DFT results

Q: What does DFT (r2SCAN) give for Ca3Ga2Si3O12 garnet?
A: The energy spacing of the two uppermost valence bands is 0.00 eV.

Q: What does r2SCAN+rVV10 give for Nb6FeBi2 (P-62m)?
A: The calculated band gap is 0.0 eV.

Task: estimate the DFT (r2SCAN) result for Zr2InN (P63/mmc) (-1% biaxial strain parallel to (11-20)).
Answer: length of lattice vector a 3.273 Å, length of lattice vector c 14.75 Å, crystallographic density Dx 7.491 g/cc, average nearest-neighbor distance ⟨dNN⟩ 2.466 Å, shortest center-to-vertex distance in the Zr coordination polyhedron 2.256 Å and longest Zr bond length in the first coordination shell 2.275 Å
Experiment gives unstrained Zr2InN (MAX phase, P63/mmc) a = 3.27, c = 14.83 Å. Experiment gives unstrained Zr2InN (hexagonal, P63/mmc) a density of 7.53 g/cm³ (X-ray density).

Task: estimate the r2SCAN+rVV10 with HSE06 band edges result for the cubic VH2(110)/orthorhombic Pb2OClF(001) interface (remark: this method failed a lab check: a barrier's change between two metals on one substrate).
Answer: n-type Schottky barrier 0.41 eV and p-type Schottky barrier 2.93 eV

Q: What does SevenNet-0 (machine-learned potential) give for TaSi2 (Fddd) (sheared by +6.75% between the [100] and [001] axes)?
A: The softest optical mode frequency at q = 0 (negative if unstable) is 91.98 cm^-1.

Task: estimate the DFT (r2SCAN) result for ordered PbZr0.5Ti0.5O3 (Fm-3m) (remark: with spin-orbit coupling).
Answer: ΔE vs. competing phases 69 meV atom⁻¹

Task: estimate the DFT (r2SCAN) result for Mg2CuGa6 (C2/m) (remark: metallic, and in good metals electrons carry most of the heat).
Answer: bulk-to-shear modulus ratio 5.45, vl 3.92 km s⁻¹, transverse sound velocity 1.50 km s⁻¹, average sound speed v_avg 1.71 km s⁻¹, θ_Debye 196 K and minimum phonon thermal conductivity 0.57 W m-1 K-1

Task: estimate the DFT (r2SCAN) result for Lu2CdS4 (Fd-3m).
Answer: electron effective mass m* 0.27 mₑ

Q: What does r2SCAN with HSE06 band edges give for antisite Si on the P sublattice in KSi2P3 (C2/c) (Wyckoff site 8f, x = 0.13, y = 0.19, z = 0.32)?
A: The E(+/0) - E_VBM is 0.33 eV, the E_CBM - E(+/0) is 1.36 eV, the E(0/−) - E_VBM is 1.03 eV and the E_CBM - E(0/−) is 0.65 eV.

Task: estimate the r2SCAN+rVV10 result for ordered CdSn0.5Si0.5As2 (I-42m) (600 K).
Answer: lattice contribution to the thermal conductivity along a within one grain of size 100 nm 1.9 W m-1 K-1, b-axis lattice thermal conductivity of a single 100 nm grain 1.9 W m-1 K-1 and κL ∥ c (within one 100 nm grain) 1.1 W m-1 K-1

Q: What does DFT (PBEsol) give for Zr5Si4 (R-3m)?
A: The V/N is 20 Å3/atom.

Task: estimate the r2SCAN+rVV10 result for Rb7Li5Cd3Mn2Fe2Se14 (F222).
Answer: E(lowest collinear) − E(spin spiral) 0.0 meV per magnetic atom, departure from collinearity between the closest mutually rotated neighbouring moments in the spiral 0.00 deg and turn angle per unit length of the magnetic spiral 0 ° per nm

Q: What does DFT (r2SCAN) give for SnS2 (Fd-3m)?
A: The enthalpy of formation is -0.5 eV per atom.
As measured, SnS2 (hexagonal, P-3m1) has a formation enthalpy of -153.6 kJ/mol (298.15 K).

Q: What does DFT (r2SCAN) give for TlCe2CuS4 (Cmcm)?
A: The enthalpy of formation is -1.7 eV per atom.

Task: estimate the hybrid DFT (HSE06) result for MgPd6Au2 (P42/mnm).
Answer: calculated band gap 0.0 eV

Q: What does r2SCAN+rVV10 give for amorphous Te36As34Ge30 (remark: a learned potential made the glass; this method failed its lab check; its conductivities tend to be low)?
A: The Allen–Feldman thermal conductivity κAF at T = 600 K is 0.153 W m-1 K-1.

Task: estimate the r2SCAN+rVV10 result for PSeAt (P21/c).
Answer: calculated band gap 1.5 eV

Q: What does DFT (r2SCAN) give for Zr6BAs2 (P-62m)?
A: The distance between the nearest zirconium and boron atoms is 2.53 Å and the distance between the nearest zirconium and arsenic atoms is 2.84 Å.

Task: estimate the r2SCAN+rVV10 shifted to the HSE06 gap result for BaCuAs (P-6m2).
Answer: calculated optical absorption onset relative to Eg 0.88 eV, energy at which direct absorption first reaches 10 per micrometre 2.08 eV, α_dir(589 nm) 11 per μm and η_max of an ideal 0.5 μm thick solar cell (direct transitions only) 9.3 %

Task: estimate the r2SCAN+rVV10 result for K4Ce3S8 (R-3m).
Answer: calculated min. direct gap 1.24 eV

Q: What does DFT (r2SCAN) give for Ag2ZrTi2S6 (P-31m)?
A: The volume scaling exponent of the magnetic moment is 0.83 and the bulk modulus B is 70.3 GPa.

Q: What does hybrid DFT (HSE06) give for MoCrAs3 (C2/m)?
A: The calculated band gap is 0.0 eV.

Q: What does r2SCAN+rVV10 give for P63/mmc Re(10-10) on Fm-3m SrS(100), fit 2?
A: The shortest nearest-neighbour distance across the interface is 2.44 Å and the interface dipole barrier is 2.42 eV.

Q: What does DFT (r2SCAN) give for Sm2Pd2In (P4/mbm) (remark: metallic, and in good metals electrons carry most of the heat)?
A: The Wiedemann–Franz estimate of κe at T = 300 K is 19 W m-1 K-1, the bulk-to-shear modulus ratio is 2.73, the vl is 3.79 km s⁻¹, the transverse sound velocity is 1.88 km s⁻¹, the average sound speed v_avg is 2.11 km s⁻¹, the θ_Debye is 221 K and the minimum phonon thermal conductivity is 0.52 W m-1 K-1.